Simulation summary

## AlGaInYSb4 (space group Pm, No. 6)
LDA results
unit cell volume: 257.1 Å³
number of formula units Z: 1
volume per atom: 32.14 Å³

## Au6RhMn2 (space group C2/m, No. 12)
r2SCAN results
cell volume V (18 atoms): 297.9 Å³

## Cu3BaP3 (space group Pm-3n, No. 223)
r2SCAN results
unit-cell volume (Z = 2): 263.9 Å³

## Ga2HgMnSr (space group P4/mmm, No. 123)
SevenNet-0 (machine-learned potential) results
volume of the conventional unit cell: 114.9 Å³
number of atoms in the cell: 5

## pyrite-type cobalt phosphosulphide
r2SCAN+rVV10 results
volume of the conventional unit cell: 156.6 Å³
number of atoms in the cell: 12

## Ni3Ti2ZrSi3 (space group P3m1, No. 156)
PBEsol results
cell volume: 131.9 Å³
number of atoms in the cell: 9

## nickelous oxide (NiO) (space group P4_2/mmc, No. 131)
HSE06 results
volume of the unit cell (Z = 2): 38.77 Å³

## PdCoZnO4 (space group Imma, No. 74)
r2SCAN+U results
unit cell volume (28 atoms): 306.9 Å³
volume per atom: 10.96 Å³

## Ti4In2Sc3Mn2N8 (space group P-3m1, No. 164)
r2SCAN results
volume of the unit cell: 224.2 Å³
number of formula units Z: 1

## Zr3TiO8 (space group P-43m)
PET-OMAD-S (machine-learned potential) results
unit cell volume: 129.0 Å³
number of formula units Z: 1
volume per atom: 10.75 Å³

## In3Al2P5 (space group R3m)
MACE-MPA-0 (machine-learned potential) results
unit-cell volume (hexagonal axes, 30 atoms): 724.0 Å³

## Cs2ThPbS4 (space group P2/m)
r2SCAN+SOC results
volume of the unit cell (8 atoms): 258.3 Å³

## AlWTaTi (space group F-43m, No. 216)
PBEsol results
cell volume (Z = 4): 257.2 Å³

## Ag2BrI (space group P6_3mc, No. 186)
PET-OMAD-S+D3(BJ) (machine-learned potential) results
conventional cell volume: 212.1 Å³
number of formula units Z: 2
volume per atom: 26.52 Å³

## Cd4STe3 (space group R3m)
LDA results
unit cell volume (hexagonal axes): 737.9 Å³
number of atoms in the cell: 24

## AuSbO2 (space group R-3m, No. 166)
PBE results
volume of the unit cell (hexagonal axes, 12 atoms): 277.2 Å³
volume per atom: 23.10 Å³